compound & space group & case & method & remark & result \\
\hline
PbSn(PO4)2 & #14 & - & DFT-r2SCAN & - & electron density of states mass 3.0 m_e; effective density of conduction states at 300 K 1.3e+20 per cm³; distance to the next conduction band 0.00 eV; hole mass 4.2 m_e; hole density of states mass 7.3 m_e; effective density of valence states at 300 K 4.9e+20 per cm³ \\
Im-3m Ta(100) on I23 Bi12SiO20(100), fit 3 & - & - & r²SCAN+rVV10 & - & shortest distance across 1.91 Å; interface dipole -0.265 eV \\
PdCoO2 on Si(001) & - & - & r²SCAN with HSE06 band edges & this method failed a lab check: a barrier's change between two nitrides or other such compounds on Si or Ge & electron barrier 0.360 eV; hole barrier 0.759 eV \\
zircon-type CaCrO4 & - & (110)-oriented surface, without spin polarization & DFT-r2SCAN & - & surface energy 0.54 J/m2 \\